Simulation summary

| crystal | space group | system | method | surface IE (semilocal DFT) [eV] | surface EA (semi-local DFT) [eV] |
|---|---|---|---|---|---|
| tetragonal Ba<sub>3</sub>Hf<sub>2</sub>O<sub>7</sub> | I4/mmm | (001) surface | r²SCAN | 3.99 | -0.21 |
| rhombohedral Na<sub>2</sub>SiTeO<sub>6</sub> | R3 | (11-20) surface | r²SCAN | 7.60 | 3.48 |
| Al3AsTe3 | Cm | (010) surface, atoms: as cut | r2SCAN+rVV10 | 4.49 | 3.64 |